First-principles data

We ran PBE+D3(BJ) on ReSSe (space group R3m, rhombohedral) and found that its unit cell volume (hexagonal axes, 9 atoms) is 162.6 Å³ and its volume per atom is 18.07 Å³. We ran PBEsol on AgAl₄ (space group C2/m, monoclinic) and found that its unit cell volume (10 atoms) is 163.1 Å³.